When YCo3Zn2 [P6/mmm, hexagonal] is calculated with DFT-r2SCAN, the absorption of a small sphere in water (400 to 700 nm) is 18 μm²/μm³ and the absorption of a small sphere in water (700 to 1350 nm) is 5.0 μm²/μm³.